Compound & Space group & Method & Remark & Result \\
\hline
Cu$_7$Ni$_5$ & P3m1, no. 156 & DFT-PBEsol & - & unit cell volume 130.9 Å³; number of atoms in the cell 12 \\
SnMg$_2$Cs$_4$Si & Amm2, no. 38 & mBEEF & - & volume of the conventional unit cell (16 atoms) 742.4 Å³ \\
GeSe$_2$O$_6$ & P2$_1$/c, no. 14 & DFT (r2SCAN) & - & cell volume 254.9 Å³; number of formula units Z 2 \\
RhPdLiF$_6$ & P$\bar{3}$1c, no. 163 & DFT (r2SCAN) & - & volume of the conventional unit cell (18 atoms) 211.9 Å³; volume per atom 11.77 Å³ \\
WS$_2$ & Pa$\bar{3}$, no. 205 & vdW-DF2 & - & volume of the unit cell 225.8 Å³; number of formula units Z 4 \\
alpha-HgS & - & HSE06+D3 & - & cell volume V 152.4 Å³; number of atoms in the cell 6; volume per atom 25.40 Å³ \\
Cu4ZnSn & C2/m & DFT (r2SCAN) & - & conventional cell volume 164.1 Å³; number of atoms in the cell 12 \\
HgTlCl$_3$ & Pnma, no. 62 & r2SCAN+rVV10 & - & volume of the unit cell (20 atoms) 556.0 Å³ \\
In2PN & P-4m2 & PET-OMAD-S (machine-learned potential) & - & unit cell volume 80.13 Å³; number of formula units Z 1 \\
InCuGeS$_4$ & I$\bar{4}$, no. 82 & PET-OMAD-S+D3(BJ) (machine-learned potential) & - & unit-cell volume 290.4 Å³; number of formula units Z 2 \\
Zn5In2Te8 & I-4m2 & DFT (r2SCAN) & - & unit-cell volume 935.5 Å³; number of atoms in the cell 30; volume per atom 31.18 Å³ \\
Co$_{20}$V$_3$B$_6$ & Fm$\bar{3}$m, no. 225 & DFT (r2SCAN) & - & volume of the unit cell (116 atoms) 1117 Å³ \\
Zn$_3$Mg$_2$Se$_4$Te & R3m, no. 160 & DFT (r2SCAN) & - & unit cell volume (hexagonal axes) 761.7 Å³; number of formula units Z 3; volume per atom 25.39 Å³ \\
Bi$_2$Cd$_2$O$_4$BrCl & Pm, no. 6 & PBE+D3 & - & volume of the unit cell 204.7 Å³; number of atoms in the cell 10 \\
Ga3AlPAs3 & Cm & DFT-PBE & - & unit cell volume 367.5 Å³; number of atoms in the cell 16 \\
cubic perovskite NbSrO$_3$ & Pm$\bar{3}$m, no. 221 & DFT (r2SCAN) & - & unit cell volume (Z = 1) 65.85 Å³ \\
Mn$_2$Bi$_2$O$_3$S$_2$ & I4/mmm, no. 139 & r2SCAN+rVV10 & - & unit cell volume (18 atoms) 286.0 Å³ \\
ordered Cd$_{0.5}$Zn$_{0.5}$Te & P3m1, no. 156 & DFT-PBE & - & conventional cell volume (16 atoms) 526.5 Å³ \\
Sr$_4$Sb$_2$Te & I$\bar{4}$2d, no. 122 & r2SCAN+rVV10 & - & unit cell volume 983.4 Å³; number of atoms in the cell 28 \\
Sn$_2$InPd & P$\bar{3}$m1, no. 164 & DFT-PBEsol & - & unit cell volume (Z = 1) 94.02 Å³ \\
SmBiO2Br2 & P4mm & r2SCAN+rVV10 & - & volume of the unit cell (Z = 1) 122.3 Å³; volume per atom 20.38 Å³ \\
tetragonal TiPbO$_3$ & - & PET-MAD-S 1.6 (machine-learned potential) & doubtful: it relaxed to a cell whose proportions differ from the given one's by over 8% & unit-cell volume (Z = 1) 65.24 Å³; volume per atom 13.05 Å³ \\
Sn$_2$Pb$_2$S$_3$Te & Pmm2, no. 25 & DFT-PBEsol & - & unit-cell volume 214.3 Å³; number of atoms in the cell 8 \\
Ni$_3$Ce$_7$ & P6$_3$mc, no. 186 & r2SCAN+rVV10 & it relaxed far from the starting structure & conventional cell volume (Z = 2) 450.6 Å³; volume per atom 22.53 Å³ \\